Computed values

Compound	Space group	System	experiment	Functional	Remark	Result
MgNi4O8	R-3m, No. 166	-	-	r2SCAN+U	-	hull distance 57 meV/atom; volumetric mass density 4.81 g/cm^3
ZrNb7	R-3m, No. 166	-	-	r²SCAN	-	CIE 1976 lightness 77; CIELAB a* (+ red, − green) 3; b* value -3; chroma C* 4
Ca3As2	P6_3/mmc, No. 194	-	-	PET-OMat-S+D3(BJ) (machine-learned potential)	-	lowest zone-centre optic mode frequency (negative when imaginary) 36.50 cm^-1
BaIrSnGe2	I4mm, No. 107	-	-	r²SCAN	-	d_NN(Ir–Ge) 2.51 angstrom; d_NN(Ir–Sn) 2.64 angstrom; d_NN(Ba–Sn) 3.45 angstrom
VW2	Fmmm, No. 69	-	-	r²SCAN	-	DOS at E_F 0.54 per eV per atom
Y3C2(11-20) surface	R-3m, No. 166	film 5.4 angstroms in thickness	-	HSE	-	theoretical electronic band gap 0.0 eV
Cs2CeNp2Se6	C2/m, No. 12	-	-	r2SCAN+rVV10	-	Ce atomic magnetic moment μ(Ce) 0.65 Bohr magnetons; Np atomic magnetic moment μ(Np) 3.56 Bohr magnetons
RbCeRhS3	P2_1/m, No. 11	-	-	r2SCAN+rVV10	-	per-atom electron population of the occupied Rb(4p) states 6.0; normalized first moment of the occupied Rb 4p projected density of states about E_F -11.29 eV; per-atom electron population of the occupied Ce(5d) states 2.1; per-atom electron population of the occupied Ce(4f) states 1.1; normalized first moment of the occupied Ce 4f projected density of states about E_F -1.13 eV; per-atom electron population of the occupied Rh(4d) states 8.1
LiAs	P2_1/c, No. 14	electrons	-	r2SCAN + spin-orbit coupling	The undoped crystal's own electrons and holes change the coefficient by 10 μV/K or more up to 10¹⁸ per cm³ at 600 K and up to 10¹⁹ at 900 K, and the second set's often at heavier doping and lower temperature too. Those values hang on the gap, and on giving electrons and holes the same relaxation time. r2SCAN usually makes a gap too narrow. HSE06 gives these bands a gap of 0.98 eV	Seebeck coefficient α for a doping density of 1e+18/cm³ at 900 K -60 μV/K; Seebeck coefficient α for a doping density of 1e+19/cm³ at 900 K -412 μV/K; Seebeck coefficient α for a doping density of 1e+20/cm³ at 900 K -265 μV/K; Seebeck coefficient α for a doping density of 1e+21/cm³ at 900 K -116 μV/K
AlNbBr8	Cmcm, No. 63	-	-	HSE	-	theoretical electronic band gap 2.4 eV
Mg8ZnGa2	C2/m, No. 12	-	-	r²SCAN	-	imaginary part of the interband dielectric function at 0.5 eV 76; imaginary part of the interband dielectric function at 0.75 eV 40; imaginary part of the interband dielectric function at 1 eV 48; imaginary part of the interband dielectric function at 1.25 eV 61; imaginary part of the interband dielectric function at 1.5 eV 54; imaginary part of the interband dielectric function at 2 eV 33
tetragonal MoB	-	-	-	r2SCAN, from the Fermi surface	-	average plasma frequency 5.56 eV
alpha-FeSO4	-	-	-	r2SCAN+U	-	electron DOS effective mass 10 m_e; effective density of states in the conduction band at 300 K 8.2e+20 per cm³; energy offset of the next same-spin conduction band 0.05 eV; density-of-states mass m_d* for holes 26 m_e; effective density of states in the valence band at 300 K 3.3e+21 per cm³; splitting between the top valence band and the next same-spin band 0.03 eV
Ag2ZnSnS4	I-4	Mn on Sn's site	-	r2SCAN with HSE06 band edges	further charges may be stable	no. of unpaired electrons for defect charge +1 2; no. of unpaired electrons for defect charge 0 3; no. of unpaired electrons for defect charge -1 4; no. of unpaired electrons for defect charge -2 5
Sr2BiSbO4BrCl	Pm	-	-	r²SCAN	-	theoretical min. direct gap 4.143 eV
seligmannite (PbCuAsS3)	-	r²SCAN-relaxed geometry	band gap = 1.31 eV (orthorhombic)	LC-ωPBE	-	theoretical E_g (direct) 6.03 eV
MgRuAl	Pmmm	-	-	HISS	without LO-TO splitting	highest Γ-point phonon frequency 404 cm^-1
Hf3Ti2In4	C2/m, No. 12	-	-	r²SCAN	-	DOS at E_F with SOC 0.50 per eV per atom
CsTlSnCl4	I4mm, No. 107	-	-	r2SCAN+rVV10 shifted to the HSE06 gap	-	static index of refraction (electronic only) 2.03; ion-clamped dielectric constant 4.11; refractive index at 589 nm 2.33; long-wavelength Δn 0.097; Δn(589 nm) 0.411; photon energy hν at the 1 per micron onset of direct absorption 2.22 eV
La4RuZn3	I4/mmm	-	-	r²SCAN	-	volumetric mass density 7.00 g/cm^3
Sr2Pd6As3	P-62m	-	-	r²SCAN	-	As quadrupolar coupling constant C_Q (absolute value) 24.2 MHz; frequency of the uppermost As NQR line 12.1 MHz
Li3TlPa4S12	Im-3, No. 204	-	-	r²SCAN	-	electric field gradient (EFG) V_zz at lithium nuclei 0.172 ×10²¹ V/m²; asymmetry parameter of the electric field gradient at Li 0.09; Li quadrupolar coupling constant C_Q (absolute value) 0.166 MHz; frequency of the uppermost Li NQR line 0.083 MHz; electric field gradient (EFG) V_zz at thallium nuclei 0.00 ×10²¹ V/m²; electric field gradient (EFG) V_zz at protactinium nuclei 0.67 ×10²¹ V/m²
Ba2ZnBi2	Ibam, No. 72	Tb_{Ba} defect	-	r2SCAN+rVV10 with HSE06 band edges	4f levels left out	(+/0) thermodynamic transition level above the valence band edge 0.53 eV; (+/0) thermodynamic transition level below the conduction band edge 0.02 eV
ThAu	Cmcm	(010) surface, ending in Th over Au	-	r²SCAN	-	outward relaxation of surface Th atoms relative to the slab center -0.19 angstrom
C15H8ClFO2	P-1, No. 2	-	-	r2SCAN+rVV10 shifted to the HSE06 gap	-	photon energy hν at the 1 per micron onset of direct absorption 3.77 eV; theoretical blueshift of the absorption onset from the bandgap 0.11 eV; photon energy hν at the 10 per micron onset of direct absorption 3.78 eV; coefficient of direct absorption for 589 nm light 0.00 per μm; ideal solar cell efficiency η (thickness L = 0.5 μm, direct absorption) 0.3 %
Ti2Ag5	I4/mmm, No. 139	-	-	r²SCAN	-	volume per atom 17 Å³/atom
KInO2(10-17) surface	R-3m, No. 166	-	-	r2SCAN+rVV10	-	surface formation energy 0.9 J/m²
Ta2O5-TiO2 glass (molar ratio 58.7:41.3)	-	-	-	r2SCAN+rVV10	a learned potential made the glass	minimum thermal conductivity at 300 K (Cahill-Pohl model) 0.83 W/m-K; high-T Cahill-Watson-Pohl minimum thermal conductivity 0.90 W/m-K; v_L 4.36 km s⁻¹; transverse elastic wave velocity 2.34 km s⁻¹
Nb5Mn	P4/mmm	-1% uniaxial strain along [100]	-	PET-OMat-S (machine-learned potential)	-	E_strain 0.912 meV/atom; applied uniaxial stress (σ > 0 for tension) -1.747 GPa
Sc3ZnGa3	C2/m, No. 12	-	-	r²SCAN	-	electric field gradient (EFG) V_zz at zinc nuclei 3.75 ×10²¹ V/m²; asymmetry parameter of the electric field gradient at Zn 0.40; Zn quadrupolar coupling constant C_Q (absolute value) 11.1 MHz; frequency of the uppermost Zn NQR line 3.22 MHz
YNi4Sn	Cmmm, No. 65	-	-	r²SCAN	-	per-atom electron population of the occupied Y(4d) states 2.2; normalized first moment of the occupied Y 4d projected density of states about E_F -2.68 eV; per-atom electron population of the occupied Ni(3d) states 8.9; normalized first moment of the occupied Ni 3d projected density of states about E_F -1.86 eV; per-atom electron population of the occupied Sn(5s) states 1.4; normalized first moment of the occupied Sn 5s projected density of states about E_F -8.63 eV
Cs3Ga2F9	P6_3/mmc, No. 194	-	-	r²SCAN	-	ion-clamped dielectric constant 2.20; ionic permittivity 4.30; optical refractive index 1.48; n_max − n_min 0.004; R (below E_g) 0.038; high-frequency polarizability α_∞ 17.3 Å³ per formula unit